Calculated properties

compound & symmetry & case & theory & remark & result \\
\hline
orthorhombic barium orthosilicate & - & Na substitutional on Ba (20-fold site), site fraction 1/8 & r2SCAN & - & total spin magnetic moment of the cell 0.999 μ_B; largest on-site spin moment 0.289 μ_B \\
magnesium zinc oxide Mg₃Zn₄O₇ & Imm2 & neutral Zn vacancy (site 1 of 2), 28-atom simulation cell & PBEsol+D3(BJ) & - & total spin magnetic moment of the cell 2 μ_B; largest on-site spin moment 0.428 μ_B \\
Al₄TiGeO₁₀ & Amm2 & F substitutional on O (next to 2 Al and 1 Ti), site fraction 1/30 & r2SCAN+D3(BJ) & - & total spin magnetic moment of the cell 1 μ_B; largest on-site spin moment 0.654 μ_B \\
manganese(II) selenide & Amm2 & Sb substitutional on Se (5-fold site), site fraction 1/12 & r2SCAN+rVV10 & - & total spin magnetic moment of the cell 0.938 μ_B; largest on-site spin moment 4.333 μ_B \\
magnesium cadmium zinc sulfide Mg₃Cd₂ZnS₆ & P3m1 & Ga substitutional on Zn, site fraction 1/4 & PBEsol & doubtful: the moment doesn't fit the electron count, so bands are partly filled on this k-mesh & total spin magnetic moment of the cell 0.775 μ_B; largest on-site spin moment 0.162 μ_B \\
intermetallic TiTaNiAl₅ & P4/mmm & Cd substitutional on Al (next to 8 Al and 4 Ta), site fraction 1/20 & SOGGA & doubtful & total spin magnetic moment of the cell 3.467 μ_B \\
intermetallic NiCu₅Al₄ & P3m1 & Sn substitutional on Al (site 1 of 4), 25% Sn doping & PBEsol & doubtful & total spin magnetic moment of the cell 0.215 μ_B; largest on-site spin moment 0.217 μ_B \\
sodium scandium chromium selenide Na₂ScCrSe₄ & P2/m & neutral Na vacancy (site 2 of 2), 32-atom simulation cell & r2SCAN & doubtful: the moment doesn't fit the electron count, so bands are partly filled on this k-mesh & total spin magnetic moment of the cell 11.44 μ_B; largest on-site spin moment 3.071 μ_B \\
ordered Ag₂S₀.₅Se₀.₅ & P4mm & Pb substitutional on Ag, site fraction 1/16 & BEEF-vdW & doubtful: the moment doesn't fit the electron count, so bands are partly filled on this k-mesh & total spin magnetic moment of the cell 0.777 μ_B; largest on-site spin moment 0.138 μ_B \\
Mn₂VPO₇ & Cm & neutral interstitial vanadium, 33-atom simulation cell & mTASK & - & total spin magnetic moment of the cell 35 μ_B; largest on-site spin moment 4.691 μ_B \\
scandium indium aluminum nitride Sc₃InAl₄N₈ & Cm & neutral Al vacancy (site 2 of 4), 32-atom simulation cell & r2SCAN+rVV10 & doubtful: the moment doesn't fit the electron count, so bands are partly filled on this k-mesh & total spin magnetic moment of the cell 2.75 μ_B; largest on-site spin moment 0.464 μ_B \\
cubic BaOsO₃ & - & neutral Ba vacancy, 35-atom simulation cell & r2SCAN & doubtful & total spin magnetic moment of the cell 13.44 μ_B \\
Bi3Te2S & P-3m1 & W substituting for Bi (next to 3 S), 16.7% W & rVV10 & doubtful: the moment doesn't fit the electron count, so bands are partly filled on this k-mesh & total spin magnetic moment of the cell 1.408 μ_B; largest on-site spin moment 1.083 μ_B \\
AgAlO2 & P63/mmc & Pd substituting for Al, 1 in 8 & DD-RSH-CAM & - & total spin magnetic moment of the cell 1 μ_B; largest on-site spin moment 0.571 μ_B \\
intermetallic Mn₂CoAl & F4̄3m & Au substitutional on Co, 12.5% Au doping & r2SCAN & - & total spin magnetic moment of the cell 66 μ_B; largest on-site spin moment 3.794 μ_B \\
rock-salt lead(II) telluride & Fm3̄m & Mo substitutional on Pb, site fraction 1/16 & PBEsol & doubtful: the moment doesn't fit the electron count, so bands are partly filled on this k-mesh & total spin magnetic moment of the cell 3.251 μ_B; largest on-site spin moment 2.296 μ_B \\
MgCu₂SiS₄ & Pmn2₁ & Ga substitutional on Mg, site fraction 1/4 & PBEsol+U & - & total spin magnetic moment of the cell 0.923 μ_B; largest on-site spin moment 0.244 μ_B \\
ilmenite LN & - & Co substitutional on Li, 12.5% Co doping & optB86b-vdW & - & total spin magnetic moment of the cell 2.001 μ_B; largest on-site spin moment 1.966 μ_B \\
strontium dialuminate & C2/c & Cu substitutional on Al (site 2 of 2), site fraction 1/16 & BEEF-vdW & - & total spin magnetic moment of the cell 2 μ_B; largest on-site spin moment 0.884 μ_B \\
cesium yttrium indium bromide CsYIn₂Br₆ & R3 & neutral In vacancy (site 2 of 2), 30-atom simulation cell & r2SCAN & - & total spin magnetic moment of the cell 1 μ_B; largest on-site spin moment 0.377 μ_B \\
MnSb₄Se₇ & C2/m & S substitutional on Se (next to 1 Mn and 3 Sb), site fraction 1/21 & HSE06 & not the ground state & total spin magnetic moment of the cell 15 μ_B; largest on-site spin moment 4.486 μ_B \\
rubidium potassium aluminum fluoride RbKAlF₅ & Pmmm & O substitutional on F (2-fold site), site fraction 1/20 & r2SCAN & - & total spin magnetic moment of the cell 1 μ_B; largest on-site spin moment 0.781 μ_B \\
indium gallium aluminum oxide InGaAl₂O₆ & R3m & Zn substitutional on In, site fraction 1/4 & r2SCAN+rVV10 & - & total spin magnetic moment of the cell 1 μ_B; largest on-site spin moment 0.127 μ_B \\
CdIn2SnO6 & R3 & neutral Cd-on-In antisite (site 2 of 2), 30-atom cell & MVS & doubtful: the moment doesn't fit the electron count, so bands are partly filled on this k-mesh & total spin magnetic moment of the cell 1.107 μ_B; largest on-site spin moment 0.130 μ_B \\
CsLa2CuSe4 & Cmcm & Sb substituting for Se (next to 1 Cu), 1 in 16 & PBEsol & doubtful: the moment doesn't fit the electron count, so bands are partly filled on this k-mesh & total spin magnetic moment of the cell 0.753 μ_B; largest on-site spin moment 0.128 μ_B \\
thallium indium bromide TlInBr₃ & R3 & Cd substitutional on In (site 2 of 2), site fraction 1/6 & r2SCAN & doubtful: the moment doesn't fit the electron count, so bands are partly filled on this k-mesh & total spin magnetic moment of the cell 0.556 μ_B; largest on-site spin moment 0.156 μ_B \\
magnesium pyrovanadate & C2/m & neutral O vacancy (4-fold site), 33-atom simulation cell & LDA & - & total spin magnetic moment of the cell 2 μ_B; largest on-site spin moment 0.893 μ_B \\
BeCdGeO₄ & I4̄ & In substitutional on Ge, site fraction 1/5 & optPBE-vdW & - & total spin magnetic moment of the cell 1 μ_B; largest on-site spin moment 0.144 μ_B \\
CoNi2Sn4 & R-3m & Mn substituting for Ni, 1 in 8 & SOGGA & doubtful & total spin magnetic moment of the cell 2.514 μ_B \\
B1 chromium mononitride & - & Si substitutional on Cr, site fraction 1/16 & PBEsol & not the ground state; doubtful & total spin magnetic moment of the cell 29.19 μ_B \\
Al6BP7 & R3m & Se substituting for P (site 4 of 7), 1 in 21 & r2SCAN+D3(BJ) & doubtful & total spin magnetic moment of the cell 0.000 μ_B; largest on-site spin moment 0.000 μ_B \\
barium tungsten oxide Ba₂WO₅ & Pnma & Ca substitutional on W, site fraction 1/4 & PBEsol & - & total spin magnetic moment of the cell 2 μ_B; largest on-site spin moment 0.420 μ_B \\